DFT results

compound & symmetry & method & thermal expansion coefficient along the a axis at 300 K [×10⁻⁶ K⁻¹] & linear thermal expansion coefficient α_b at 300 K [×10⁻⁶ K⁻¹] & linear thermal expansion coefficient along the c axis at 300 K [×10⁻⁶ K⁻¹] & observed \\
\hline
CaAg2Ge2 & I4/mmm, tetragonal & DFT (r2SCAN) & 23.0 & 23.0 & 10.5 & - \\
Cd3Te2S & P3m1, trigonal & r2SCAN+rVV10 & 5.4 & 5.4 & 1.5 & - \\
Mg2TiO4 & P4_122, tetragonal & DFT (r2SCAN) & 7.2 & 7.2 & 8.3 & Mg2TiO4 (Fd-3m): linear thermal expansion coefficient = 10.97 10⁻⁶/K (298 to 1273 K) \\
chalcopyrite CuInS2 & I-42d, tetragonal & DFT (r2SCAN) & 8.5 & 8.5 & 10.2 & - \\
wurtzite-derived BeSiN2 & - & DFT (r2SCAN) & 3.3 & 4.2 & 3.1 & - \\
L10 FePt & - & DFT (r2SCAN) & 17.6 & 17.6 & -0.5 & - \\
Cu2ZnGeTe4 & I-42m & r2SCAN+rVV10 & 8.8 & 8.8 & 11.1 & - \\
CaIrO3 & Cmcm, orthorhombic & DFT (r2SCAN) & 5.4 & 11.7 & 6.9 & - \\